Computed values

Q: What does PBEsol+DMFT give for NiIrWMo (space group Fmmm)?
A: The Sommerfeld coefficient is 7.604 mJ/(mol K²).

Task: estimate the PBEsol+DMFT result for SnRuGe (space group F-43m).
Answer: Sommerfeld coefficient 6.972 mJ/(mol K²)

Q: What does PBEsol+DMFT give for RuPb2 (space group I4/mcm) (at 6 GPa)?
A: The Sommerfeld coefficient is 6.495 mJ/(mol K²).

Q: What does PBEsol+DMFT give for Co$_{3}$Ta (space group Fmmm)?
A: The Sommerfeld coefficient is 31.812 mJ/(mol K²).

Task: estimate the PBEsol+DMFT result for ZnTiZr$_{4}$ (space group Cmmm).
Answer: Sommerfeld coefficient 15.882 mJ/(mol K²)

Q: What does PBEsol+DMFT give for WVO$_{2}$ (space group R-3m)?
A: The Sommerfeld coefficient is 10.312 mJ/(mol K²).

Q: What does PBEsol+DMFT give for TiHf$_{2}$Se$_{4}$Te$_{2}$ (space group P3m1)?
A: The Sommerfeld coefficient is 5.265 mJ/(mol K²).

Task: estimate the PBEsol+DMFT result for ZnPtRhHf (space group I-4m2).
Answer: Sommerfeld coefficient 2.632 mJ/(mol K²)

Q: What does PBEsol+DMFT give for NiCo$_{4}$Sc$_{5}$ (space group P4/mmm) (+2.4% strain along [100], no Poisson relaxation)?
A: The Sommerfeld coefficient is 27.40 mJ/(mol K²).

Q: What does PBEsol+DMFT give for NiCoIr$_{2}$ (space group C2/m)?
A: The Sommerfeld coefficient is 33.472 mJ/(mol K²).

Task: estimate the PBEsol+DMFT result for PdIr$_{4}$ (space group I4/m).
Answer: Sommerfeld coefficient 13.105 mJ/(mol K²)

Q: What does PBEsol+DMFT give for FeMnTi$_{2}$ (space group P4/mmm) (P4/mmm ordered phase, 67% dissimilar pairs)?
A: The Sommerfeld coefficient is 11.044 mJ/(mol K²).

Q: What does PBEsol+DMFT give for PtNiSi$_{2}$ (space group Pmn2$_{1}$)?
A: The Sommerfeld coefficient is 2.688 mJ/(mol K²).

Q: What does PBEsol+DMFT give for Ru$_{2}$LaSi$_{2}$ (space group I4/mmm)?
A: The Sommerfeld coefficient is 5.460 mJ/(mol K²).
Measurements on it find a Sommerfeld coefficient of 6.5 mJ/(mol K²) (ThCr2Si2 type).

Q: What does PBEsol+DMFT give for PbAl$_{2}$Fe$_{3}$ (space group P-3m1)?
A: The Sommerfeld coefficient is 36.786 mJ/(mol K²).

Q: What does PBEsol+DMFT give for Co$_{2}$LaMgSb$_{2}$ (space group P-3m1)?
A: The Sommerfeld coefficient is 12.534 mJ/(mol K²).